DFT results

SrCaTl14 [P-6m2, no. 187] by r2SCAN → total magnetic moment 0.00 μB per formula unit
manganous bromide (MnBr2) [P4/nbm, no. 125] by PBEsol → net moment per formula unit 0.00 μB
WMoRhCo5 [Amm2] by PBEsol (remark: another spin order may be lower) → total magnetic moment per formula unit 1.58 μB
Rb6Mn2O7 [P21/c, no. 14] by r2SCAN → M_tot per f.u. 0.00 μ_B
BaTeF6 [P21, no. 4] by r2SCAN+rVV10 → net magnetic moment 0.00 μB per formula unit
Sr2BeO3 [Cmce] by r2SCAN → total magnetic moment 0.00 μB/formula unit
gamma-CuI [F-43m] by HSE06 → net magnetic moment 0.00 μB per formula unit
La2Fe4Sb5 [Cm] by r2SCAN → net magnetic moment 0.00 μB/formula unit